DFT results

Cu3InAl2 [P4/mmm]
functional: DFT-r2SCAN
unit cell volume: 86.04 Å³
number of atoms in the cell: 6

TiGe2O6 [P42/mnm]
functional: DFT-r2SCAN
unit cell volume (Z = 2): 174.4 Å³
volume per atom: 9.690 Å³